Computed values

[LDA] Zr₂Mg₈As₃Se₇ [R3m]: volumetric mass density = 4.90 g/cm^3, density of states at the Fermi level = 0.13 per eV per atom
[r²SCAN] RbBiTi2O6 [Amm2]: electronic contribution to the dielectric constant = 4.83, frequency of the lowest Γ-point optical mode = 72 cm⁻¹, highest optical phonon frequency for q → 0 including the nonanalytic term = 898 cm⁻¹
[at 1064 nm, r²SCAN carried to HSE06's gap by Miller's rule] RbHgCO₃F [P-6], wavelength: 1064: d_eff (1064 nm, best phase-matching direction) = 5.44 pm/V, phase-matched figure of merit d_eff²/n³ at 1064 nm = 6.117 pm²/V², Kurtz–Perry effective NLO coefficient d_KP at a fundamental wavelength of 1064 nm = 4.57 pm/V, maximum second-order NLO coefficient d with the second harmonic co-polarized with the 1064 nm pump = 6.62 pm/V
[r²SCANh] SnGeP4 [Pnma]: average volume per atom = 24.2 Å3/atom
[r²SCAN, of the electrons alone, at long wavelengths] Pb₂CsClF₄ [R-3m]: birefringence = 0.043, refr. index = 1.748
[r²SCAN] sodium molybdenum oxide Na₄Mo₅O₁₆ [I4/mmm]: volumetric mass density = 4.55 g/cm^3, formation energy with respect to competing phases = 53 meV/atom, atomisation energy per atom = 5.26 eV/atom, density of states at the Fermi level = 0.14 per eV per atom
[HSE] KSiB3 [Cm]: calculated band-gap energy = 2.79 eV
[GLLB-SC] cubic InP [F-43m]: electron effective mass m* = 0.08 m0; vs expt.: electron mass 0.077 m_e (at Γ)